Calculated properties

When BePbPAs (space group I2$_{1}$2$_{1}$2$_{1}$) is calculated with r2SCAN, the unit cell volume is 353.5 Å³ and the number of formula units Z is 4.
We ran PET-OMat-S (machine-learned potential) on Fe2Co (space group Fmmm) and found that its unit cell volume is 137.6 Å³ and its number of atoms in the cell is 12.
We ran AM05 on MgGeN$_{2}$ (space group R-3m) and found that its unit cell volume (hexagonal axes, Z = 3) is 167.7 Å³.
We ran r2SCAN+rVV10 on SnS$_{2}$ (space group R-3m) and found that its unit cell volume (hexagonal axes) is 623.4 Å³ and its number of formula units Z is 9.
We ran PET-MAD-S 1.6 (machine-learned potential) on La2Ir2GeSi (space group P4mm) and found that its unit cell volume is 132.5 Å³, its number of atoms in the cell is 6 and its volume per atom is 22.09 Å³.
When YNb$_{3}$O$_{6}$ (space group Immm) is calculated with r2SCAN, the unit cell volume (40 atoms) is 492.4 Å³.
When CaZrO$_{3}$ (space group P4/mbm) is calculated with PBEsol, the unit cell volume (10 atoms) is 130.6 Å³.
We ran PBE on zinc blende BSb and found that its unit cell volume (8 atoms) is 147.2 Å³.